DFT results

crystal	space group	system	method	remark	result
GeV3O9	Cc	-	r2SCAN+U	the magnetic order is undecided	largest local moment 0.57 μ_B; saturation magnetization 0.06 T; energy of the lowest non-ferromagnetic order relative to the ferromagnetic state 1 meV per magnetic atom
AlZnZr2	I4/mmm	(100)-oriented surface, 4.3 Å thick film	r2SCAN+SOC	-	E_surf 1.66 J m-2
Nb2CaO4	Pbcm	(010)-oriented surface, terminated by Ca over 4 O	DFT-r2SCAN	-	Δz of surface Ca (positive away from the slab center) -0.24 angstrom
IrMgAgF6	P-31c	-	DFT-r2SCAN	-	specific isochoric heat capacity c_v at T = 298 K 0.428 kJ/(kg K)
tetragonal strontium tungsten oxide	-	O_{i}, under the most favorable growth conditions for the defect	r2SCAN with HSE06 band edges	-	defect formation energy at the valence band maximum (q = +2) 1.34 eV; defect formation energy at the valence band maximum (q = +1) 1.39 eV; defect formation energy at the valence band maximum (q = 0) 2.46 eV; defect formation energy at the valence band maximum (q = -1) 5.46 eV; defect formation energy at the valence band maximum (q = -2) 8.82 eV
CuIr2Sc3	P4/mmm	-	DFT-r2SCAN	-	mean Bader atomic volume of scandium 10.1 Å^3; mean Bader atomic volume of iridium 24.6 Å^3; mean Bader atomic volume of copper 20.9 Å^3
WOCl4	I4	-	PBE+D3	D3 may have made this false; without LO-TO splitting	top zone-centre optical mode 791 cm⁻¹
SnCsBO3	P2_13	-	DFT-r2SCAN	-	principal component of the electric field gradient at the boron site 2.59 ×10²¹ V/m²; asymmetry parameter of the electric field gradient at B 0.00; absolute value of eQV_zz/h at the boron nucleus 2.54 MHz; highest-frequency B NQR line 1.27 MHz; principal component of the electric field gradient at the oxygen site 5.82 ×10²¹ V/m²; asymmetry parameter of the electric field gradient at O 0.38
L12 Pb3La	-	-	PBEsol + spin-orbit coupling	-	superconducting energy gap 0.54 meV; relative spread of the superconducting gap 14 %; London penetration depth λ_L 53 nm; superconducting coherence length 120 nm; renormalized Sommerfeld coefficient γ_0(1 + λ_ep) 14 mJ/(K² mol of formula units); N(E_F) for both spins 0.80 per eV per atom
CuPd3Ba3	C2/m	-	DFT-r2SCAN	-	ρλ figure of merit along the worst transport axis 49.5 ×10⁻¹⁶ Ω m²
Cd4Pt2InAl	P-6m2	-	PET-OMAD-S (machine-learned potential)	-	isotropic shear modulus μ (Hill approximation) 38.14 GPa; VRH-averaged elastic modulus E 102.6 GPa; c11 174.8 GPa; c12 106.1 GPa; c13 64.41 GPa; c33 174.6 GPa
HfNb2TaN4	P3m1	-	DFT-HSE06	-	volume per atom 10.7 Å^3/atom
CoBaN3	C2/m	-	DFT-r2SCAN	-	absolute value of eQV_zz/h at the cobalt nucleus 90.9 MHz; highest-frequency Co NQR line 19.1 MHz
Ta5B6	Cmmm	temp. 300 K	DFT-r2SCAN	-	cubic-to-harmonic force ratio in percent at classical thermal displacements 10; % of heat-carrying phonon scattering from 4ph processes 4; wave-like tunneling share of κ_L in percent 0.00
Pd5MgTe	P4/mmm	-	DFT-r2SCAN	-	L* (CIELAB colour) 83; CIELAB a* 0.00; CIELAB b* 3; CIELAB chroma C* 3
C6H16Cu2N2O12	P-1	-	r2SCAN+rVV10	-	elastic tensor component C11 35.1 GPa; elastic tensor component C12 16.4 GPa; elastic tensor component C13 23.6 GPa; elastic tensor component C22 41.2 GPa; elastic tensor component C23 25.5 GPa; elastic tensor component C33 46.9 GPa
GaRh2BaAs	I4mm	-	HISS+SOC	-	density of states within about 0.4 eV of the Fermi energy 0.202 states/eV per atom
scheelite lithium yttrium fluoride	-	-	DFT-r2SCAN	-	mean Bader atomic volume of lithium 3.1 Å^3; mean Bader atomic volume of yttrium 11.6 Å^3; mean Bader atomic volume of fluorine 14.2 Å^3
RuLa4Sb	P2_1/m	-	DFT-r2SCAN	-	net spin magnetic moment including spin–orbit interaction 0.51 μB per formula unit
Ti3Ni2	P4/mmm	-	DFT-PBEsol	-	formation enthalpy -0.30 eV per atom
Y3Cu4Zn2	Amm2	-	DFT-r2SCAN	-	reflection dip wavelength λ_dip 620 nm; R at the reflectance dip 48 %
Ga2ZnBaGe	Imm2	-	DFT-r2SCAN	-	formation enthalpy -0.46 eV per atom
PtCr3P4	Pm	-	DFT-r2SCAN	-	number of 3d electrons per chromium atom in filled states 5.1; Cr 3d-band center vs. E_F (occupied states) -2.53 eV; number of 5d electrons per platinum atom in filled states 8.8; Pt 5d-band center vs. E_F (occupied states) -4.78 eV; number of 3p electrons per phosphorus atom in filled states 3.6; P 3p-band center vs. E_F (occupied states) -4.50 eV
RuCoNb6	Pm-3	-	DFT-r2SCAN	-	DOS at E_F 0.69 per eV per atom